tetragonal In2AlP3 (I-4m2) by DFT (r2SCAN) → volume of the conventional unit cell (12 atoms) 285.8 Å³
rhombohedral Sr3InCrO6 (R-3c) by r²SCAN+U → unit cell volume (hexagonal axes, Z = 6) 908.8 Å³